formula, symmetry, method, result
Y6GeTe3S2, C2/m, r2SCAN+rVV10, 4d-projected local density of states at the Fermi level per eV per yttrium atom 0.62; 4s-projected local density of states at the Fermi level per eV per germanium atom 0.006; 4p-projected local density of states at the Fermi level per eV per germanium atom 0.11; 5s-projected local density of states at the Fermi level per eV per tellurium atom 0.005; 5p-projected local density of states at the Fermi level per eV per tellurium atom 0.086; 3p-projected local density of states at the Fermi level per eV per sulfur atom 0.045
PtInGe, P4/nmm, DFT (r2SCAN), 5d-projected local density of states at the Fermi level per eV per platinum atom 0.17; 5s-projected local density of states at the Fermi level per eV per indium atom 0.038; 5p-projected local density of states at the Fermi level per eV per indium atom 0.28; 4s-projected local density of states at the Fermi level per eV per germanium atom 0.081; 4p-projected local density of states at the Fermi level per eV per germanium atom 0.33
La4GeBiTe2, P2/m, r2SCAN+rVV10, 5d-projected local density of states at the Fermi level per eV per lanthanum atom 0.44; 4f-projected local density of states at the Fermi level per eV per lanthanum atom 0.065; 4s-projected local density of states at the Fermi level per eV per germanium atom 0.001; 4p-projected local density of states at the Fermi level per eV per germanium atom 0.097; 6s-projected local density of states at the Fermi level per eV per bismuth atom 0.001; 6p-projected local density of states at the Fermi level per eV per bismuth atom 0.071
Hf₂ZrMn, P4/mmm, DFT (r2SCAN), 5d-projected local density of states at the Fermi level per eV per hafnium atom 0.90; 4d-projected local density of states at the Fermi level per eV per zirconium atom 0.81; 3d-projected local density of states at the Fermi level per eV per manganese atom 0.57
Ba₂RuO₅, P4/mmm, DFT (r2SCAN), 5d-projected local density of states at the Fermi level per eV per barium atom 0.018; 4d-projected local density of states at the Fermi level per eV per ruthenium atom 0.34; 2p-projected local density of states at the Fermi level per eV per oxygen atom 0.11
La₂MgAl₃, R3̄m, DFT (r2SCAN), 5d-projected local density of states at the Fermi level per eV per lanthanum atom 0.77; 4f-projected local density of states at the Fermi level per eV per lanthanum atom 0.084; 3p-projected local density of states at the Fermi level per eV per aluminum atom 0.33
Y3CuGa2, Pnma, DFT (r2SCAN), 4d-projected local density of states at the Fermi level per eV per yttrium atom 0.77; 3d-projected local density of states at the Fermi level per eV per copper atom 0.14; 4s-projected local density of states at the Fermi level per eV per gallium atom 0.013; 4p-projected local density of states at the Fermi level per eV per gallium atom 0.64
MgRhSi, P4/nmm, DFT (r2SCAN), 4d-projected local density of states at the Fermi level per eV per rhodium atom 0.43; 3p-projected local density of states at the Fermi level per eV per silicon atom 0.43
La2Ni3RhGe4, P-4m2, DFT (r2SCAN), 5d-projected local density of states at the Fermi level per eV per lanthanum atom 0.63; 4f-projected local density of states at the Fermi level per eV per lanthanum atom 0.074; 3d-projected local density of states at the Fermi level per eV per nickel atom 0.48; 4d-projected local density of states at the Fermi level per eV per rhodium atom 0.67; 4s-projected local density of states at the Fermi level per eV per germanium atom 0.036; 4p-projected local density of states at the Fermi level per eV per germanium atom 0.34
Pt₃Ga₅Ge, C2/c, DFT (r2SCAN), 5d-projected local density of states at the Fermi level per eV per platinum atom 0.24; 4s-projected local density of states at the Fermi level per eV per gallium atom 0.13; 4p-projected local density of states at the Fermi level per eV per gallium atom 0.31; 4s-projected local density of states at the Fermi level per eV per germanium atom 0.11; 4p-projected local density of states at the Fermi level per eV per germanium atom 0.37
ZrCrCo₄, F4̄3m, DFT (r2SCAN), 4d-projected local density of states at the Fermi level per eV per zirconium atom 0.70; 3d-projected local density of states at the Fermi level per eV per chromium atom 0.55; 3d-projected local density of states at the Fermi level per eV per cobalt atom 1.35
Ni₂Cu₃Ga₈, Cmmm, DFT (r2SCAN), 3d-projected local density of states at the Fermi level per eV per nickel atom 0.30; 3d-projected local density of states at the Fermi level per eV per copper atom 0.080; 4s-projected local density of states at the Fermi level per eV per gallium atom 0.052; 4p-projected local density of states at the Fermi level per eV per gallium atom 0.26
Zr₄PdPt, Cmmm, DFT (r2SCAN), 4d-projected local density of states at the Fermi level per eV per zirconium atom 0.50; 4d-projected local density of states at the Fermi level per eV per palladium atom 0.18; 5d-projected local density of states at the Fermi level per eV per platinum atom 0.21
Y₃Ni₈Al, R3m, DFT (r2SCAN), 4d-projected local density of states at the Fermi level per eV per yttrium atom 0.43; 3d-projected local density of states at the Fermi level per eV per nickel atom 0.68; 3p-projected local density of states at the Fermi level per eV per aluminum atom 0.58
La₂MnScS₅, Cmc2₁, DFT (r2SCAN), 5d-projected local density of states at the Fermi level per eV per lanthanum atom 0.46; 4f-projected local density of states at the Fermi level per eV per lanthanum atom 0.21; 3d-projected local density of states at the Fermi level per eV per manganese atom 0.72; 3d-projected local density of states at the Fermi level per eV per scandium atom 1.35; 3p-projected local density of states at the Fermi level per eV per sulfur atom 0.047
CrAl2, Pnma, DFT (r2SCAN), 3d-projected local density of states at the Fermi level per eV per chromium atom 0.69; 3p-projected local density of states at the Fermi level per eV per aluminum atom 0.22
Ti₂MnFe, P4/mmm, DFT (r2SCAN), 3d-projected local density of states at the Fermi level per eV per titanium atom 0.31; 3d-projected local density of states at the Fermi level per eV per manganese atom 0.97; 3d-projected local density of states at the Fermi level per eV per iron atom 0.46
ScZr₂Cu, Immm, DFT (r2SCAN), 3d-projected local density of states at the Fermi level per eV per scandium atom 0.76; 4d-projected local density of states at the Fermi level per eV per zirconium atom 1.03; 3d-projected local density of states at the Fermi level per eV per copper atom 0.16
La₂RhAuZn, P2₁/m, DFT (r2SCAN), 5d-projected local density of states at the Fermi level per eV per lanthanum atom 0.81; 4f-projected local density of states at the Fermi level per eV per lanthanum atom 0.090; 4d-projected local density of states at the Fermi level per eV per rhodium atom 0.23; 5d-projected local density of states at the Fermi level per eV per gold atom 0.047; 3d-projected local density of states at the Fermi level per eV per zinc atom 0.006
Zr₂PdAs₂, P6₃/mmc, DFT (r2SCAN), 4d-projected local density of states at the Fermi level per eV per zirconium atom 0.28; 4d-projected local density of states at the Fermi level per eV per palladium atom 0.042; 4s-projected local density of states at the Fermi level per eV per arsenic atom 0.010; 4p-projected local density of states at the Fermi level per eV per arsenic atom 0.028
Ti₆Pd₅Pt, Cmmm, DFT (r2SCAN), 3d-projected local density of states at the Fermi level per eV per titanium atom 1.11; 4d-projected local density of states at the Fermi level per eV per palladium atom 0.25; 5d-projected local density of states at the Fermi level per eV per platinum atom 0.29
Ba₂RuIrSi₂, P4̄m2, r2SCAN+rVV10, 5d-projected local density of states at the Fermi level per eV per barium atom 0.60; 4d-projected local density of states at the Fermi level per eV per ruthenium atom 0.46; 5d-projected local density of states at the Fermi level per eV per iridium atom 0.23; 3p-projected local density of states at the Fermi level per eV per silicon atom 0.23
Ca₂LaBi₅, I4/mmm, r2SCAN+rVV10, 3d-projected local density of states at the Fermi level per eV per calcium atom 0.19; 5d-projected local density of states at the Fermi level per eV per lanthanum atom 0.50; 4f-projected local density of states at the Fermi level per eV per lanthanum atom 0.18; 6s-projected local density of states at the Fermi level per eV per bismuth atom 0.026; 6p-projected local density of states at the Fermi level per eV per bismuth atom 0.53
Ca₂NiAl₄Sn₂, I4/mmm, DFT (r2SCAN), 3d-projected local density of states at the Fermi level per eV per calcium atom 0.47; 3d-projected local density of states at the Fermi level per eV per nickel atom 0.26; 3p-projected local density of states at the Fermi level per eV per aluminum atom 0.13; 5s-projected local density of states at the Fermi level per eV per tin atom 0.021; 5p-projected local density of states at the Fermi level per eV per tin atom 0.34
LaIr2SnAs, P4/nmm, DFT (r2SCAN), 4p-projected local density of states at the Fermi level per eV per arsenic atom 0.20
Ca₂LaIn₃, Cmmm, DFT (r2SCAN), 3d-projected local density of states at the Fermi level per eV per calcium atom 0.25; 5d-projected local density of states at the Fermi level per eV per lanthanum atom 0.66; 4f-projected local density of states at the Fermi level per eV per lanthanum atom 0.098; 5s-projected local density of states at the Fermi level per eV per indium atom 0.041; 5p-projected local density of states at the Fermi level per eV per indium atom 0.36
Ta₅Mn₄Rh, P4/mmm, DFT (r2SCAN), 5d-projected local density of states at the Fermi level per eV per tantalum atom 0.34; 3d-projected local density of states at the Fermi level per eV per manganese atom 0.24; 4d-projected local density of states at the Fermi level per eV per rhodium atom 0.52
Ca3Cu2Ge2P4, P-3m1, r2SCAN+rVV10, 3d-projected local density of states at the Fermi level per eV per calcium atom 0.049; 3d-projected local density of states at the Fermi level per eV per copper atom 0.029; 4s-projected local density of states at the Fermi level per eV per germanium atom 0.019; 4p-projected local density of states at the Fermi level per eV per germanium atom 0.12; 3p-projected local density of states at the Fermi level per eV per phosphorus atom 0.064
jacutingaite (HgPt₂Se₃), -, DFT (r2SCAN), 5d-projected local density of states at the Fermi level per eV per mercury atom 0.011; 5d-projected local density of states at the Fermi level per eV per platinum atom 0.088; 4p-projected local density of states at the Fermi level per eV per selenium atom 0.095
CaYMgAg, P4mm, DFT (r2SCAN), 3d-projected local density of states at the Fermi level per eV per calcium atom 0.62; 4d-projected local density of states at the Fermi level per eV per yttrium atom 0.94; 4d-projected local density of states at the Fermi level per eV per silver atom 0.039
Co2As, Amm2, DFT (r2SCAN), 3d-projected local density of states at the Fermi level per eV per cobalt atom 0.79; 4s-projected local density of states at the Fermi level per eV per arsenic atom 0.027; 4p-projected local density of states at the Fermi level per eV per arsenic atom 0.14
CaRuBN, P4/nmm, DFT (r2SCAN), 3d-projected local density of states at the Fermi level per eV per calcium atom 0.054; 4d-projected local density of states at the Fermi level per eV per ruthenium atom 1.22; 2p-projected local density of states at the Fermi level per eV per boron atom 0.11; 2p-projected local density of states at the Fermi level per eV per nitrogen atom 0.12